DFT results

crystal, space group, system, theory, remark, result, expt.
RbBiZnTe3, P21/m, -, r2SCAN+rVV10, -, nearest neighbours (Zn–Te) 2.64 Å; nearest neighbours (Bi–Te) 2.98 Å; nearest neighbours (Rb–Te) 3.67 Å, -
C12H14O6, "C2221, #20", -, r2SCAN+rVV10, -, "electrons per atom (filled shells, C 2p) 2.6; band centre from the valence band top (filled shells, C 2p) -5.21 eV; electrons per atom (filled shells, H 1s) 0.6; band centre from the valence band top (filled shells, H 1s) -5.67 eV; electrons per atom (filled shells, O 2p) 4.5; band centre from the valence band top (filled shells, O 2p) -4.65 eV", -
ZnGa8Al6, "P-3, #147", -, DFT (r2SCAN), -, nearest neighbours (Ga–Al) 2.62 Å; nearest neighbours (Zn–Al) 2.63 Å, -
AlB2-type HfB2, -, -, DFT (r2SCAN), -, bulk modulus 257 GPa, bulk modulus = 222 GPa
Ba2YF7, "P21/c, #14", -, DFT (r2SCAN), -, energy above hull 18 meV/atom; cohesive energy 5.75 eV/atom; density 4.97 g/cm³, -
"tetragonal BaO2(001)/trigonal Ag2BaS2(0001) heterointerface, coincidence cell 3", -, -, r2SCAN+rVV10 with HSE06 band edges, -, valence offset (film less substrate) -0.611 eV; conduction offset (film less substrate) 1.26 eV, -
Fe4RhIr, "C2/m, #12", -, DFT (r2SCAN), -, "sizes of spin moments (with spin-orbit coupling, Fe) 3.13 μB; sizes of spin moments (with spin-orbit coupling, Rh) 1.06 μB; sizes of spin moments (with spin-orbit coupling, Ir) 0.85 μB; net spin moment (with spin-orbit coupling) 13.95 μB per formula unit", -
BaSr2LaRh, "P4/mmm, #123", -, DFT (r2SCAN), -, plasma frequency 2.14 eV; rms Fermi velocity 3.08 ×10⁵ m/s; resistivity times mean free path 35.6 ×10⁻¹⁶ Ω m²; lowest plasma frequency 2.10 eV; highest plasma frequency 2.22 eV; resistivity times mean free path along best axis 31.7 ×10⁻¹⁶ Ω m², -
LaCu3O4, "Pm-3n, #223", under 12 GPa pressure, mBEEF, -, density of states within about 0.4 eV of the Fermi level 0.387 states/eV per atom, -
C11H9CuIN3O, "P-1, #2", negative charge carriers (e⁻), r2SCAN + SOC, "The undoped crystal's own electrons and holes change the coefficient by 10 μV/K or more up to 10¹⁸ per cm³ at 900 K, and the second set's often at heavier doping and lower temperature too. Those values hang on the gap, and on giving electrons and holes the same relaxation time. r2SCAN usually makes a gap too narrow. HSE06 gives these bands a gap of 2.62 eV", highest power factor over relaxation time (300 K) 4.3 ×10¹⁰ W/(m K² s); highest power factor over relaxation time (600 K) 4.4 ×10¹⁰ W/(m K² s); highest power factor over relaxation time (900 K) 3.9 ×10¹⁰ W/(m K² s), -
BeSiN2, Pmc21, "temperature: 300, grain: 20", DFT (r2SCAN), -, lattice thermal conductivity in its best direction at 300 K by the Boltzmann equation in r2SCAN 275.46 W/(m K); mean lattice thermal conductivity with one isotope of each element at 300 K by the Boltzmann equation in r2SCAN 206.72 W/(m K); share of the heat-carrying phonons' scattering that is by four-phonon collisions at 300 K by the Boltzmann equation in r2SCAN 2.3 %; free path beyond which half of the heat is carried at 300 K by the Boltzmann equation in r2SCAN 171.1 nm; lattice thermal conductivity along a at 300 K by the Boltzmann equation in r2SCAN 275.46 W/(m K); lattice thermal conductivity along b at 300 K by the Boltzmann equation in r2SCAN 141.76 W/(m K), -
Y2Pd3Ag4, "C2/m, #12", -, DFT (r2SCAN), -, interband ε2 (0.5 eV) 53; interband ε2 (0.75 eV) 38; interband ε2 (1 eV) 26; interband ε2 (1.25 eV) 19; interband ε2 (1.5 eV) 14; interband ε2 (2 eV) 11, -
Y2Cu2Ga, "Immm, #71", -, DFT (r2SCAN), -, states at the Fermi level 0.61 per eV per atom, -
CoNb2Se6, "C2/m, #12", -, r2SCAN+rVV10, -, layer thickness between outermost nuclei 3.77 Å; layer spacing in the crystal 6.25 Å; shortest contact between layers 3.52 Å, -
Y5GeSe5, C2/m, -, r2SCAN+rVV10, -, absorption of a small sphere in water (400 to 700 nm) 9.8 μm²/μm³; absorption of a small sphere in water (700 to 1350 nm) 7.9 μm²/μm³, -
C6H4O4N2·H2O, "P-1, #2", -, r2SCAN+rVV10, -, net magnetic moment 0.00 μB per atom, -
hexagonal TiB2(0001)/tetragonal Ba4As2O(001) interface, -, -, r2SCAN+rVV10, this method failed a lab check: work of separation, work of separation 1.63 J/m², -
AuGeS, "Pmn21, #31", -, DFT (r2SCAN), -, "electrons per atom (filled shells, Au 5d) 9.4; band centre from the Fermi level (filled shells, Au 5d) -5.21 eV; electrons per atom (filled shells, Ge 4s) 1.7; band centre from the Fermi level (filled shells, Ge 4s) -8.34 eV; electrons per atom (filled shells, Ge 4p) 2.4; band centre from the Fermi level (filled shells, Ge 4p) -4.27 eV", -
TlInGa2I8, I-4m2, -, r2SCAN+rVV10, -, energy above hull 49 meV/atom; cohesive energy 2.45 eV/atom; density 4.60 g/cm³; formation energy with spin-orbit coupling -0.530 eV/atom, -
SrZrO3, Pnma, "interstitial O, in the growth that favours it most", r2SCAN with HSE06 band edges, -, formation energy with Fermi level in mid gap 2.00 eV, -
Cs3FeS3, "Cmce, #64", -, r2SCAN+rVV10, -, electron density of states mass 12 m_e; effective density of conduction states at 300 K 1.1e+21 per cm³; distance to the next conduction band of its spin 0.00 eV; hole mass 12 m_e; hole density of states mass 8.1 m_e; effective density of valence states at 300 K 5.8e+20 per cm³, -
hexagonal Cr2AlC(0001)/tetragonal MoO2(101) interface, -, -, r2SCAN+rVV10, -, work of separation 4.24 J/m²; shortest distance across 1.86 Å, -
Ba4Ga3Si20, "Pm-3n, #223", -, DFT (r2SCAN), -, field gradient Vzz (Ga) 0.98 ×10²¹ V/m²; field gradient's asymmetry (Ga) 0.00; quadrupole coupling size (Ga) 4.07 MHz; highest NQR line (Ga) 2.04 MHz, -
amorphous silicon boron oxynitride (Si0.51B0.49O1.149N0.404), -, -, r2SCAN+rVV10, a learned potential made the glass, mean Born charge (B) 2.06 e; mean Born charge (N) -1.90 e; mean Born charge (O) -1.65 e; mean Born charge (Si) 3.25 e, -